Simulation summary

tetragonal VRuAg2 (P4/nmm) / r²SCAN / K0 142 GPa
orthorhombic K2O2 (Cmce) / r²SCAN / elastic stiffness C11 70.7 GPa / elastic stiffness C12 24.7 GPa / elastic stiffness C13 27.4 GPa / elastic stiffness C22 54.6 GPa / elastic stiffness C23 29.1 GPa / elastic stiffness C33 50.4 GPa
monoclinic RbCo2ScBr8 (C2/m) / r²SCAN+U+rVV10 / electron effective mass for density of states calculations 9.1 m0 / effective density of states in the conduction band at 300 K 6.9e+20 cm⁻³ / ΔE to next CB (same spin) 0.06 eV / effective mass of a hole (m*h) 5.2 m0 / hole DOS effective mass 5.7 m0 / NV (300 K) 3.4e+20 cm⁻³
4H-SiC, complex formed by As at the Si position and interstitial H / HSE / (2+/0) level relative to the valence band maximum 1.37 eV / (2+/0) level's depth below the conduction band minimum 1.77 eV
hexagonal Y3Rh9Si2Sb3 (P-62m) / r²SCAN / reflectance at a wavelength of 450 nm 47 % / reflectance at a wavelength of 550 nm 51 % / reflectance at a wavelength of 633 nm 53 % / reflectance at a wavelength of 650 nm 53 %
hexagonal NaSrBi (P-62m) / GGA-PBEsol / computed VBM–CBM gap 0.27 eV
MgAl2CS2 (P-3m1) / r²SCAN+rVV10 / enthalpy of formation -0.74 eV atom⁻¹
orthorhombic Mg5Pd (Cmmm) / r²SCAN / ε″ (interband, 3 eV) 5.6 / ε″ (interband, 5 eV) 2.5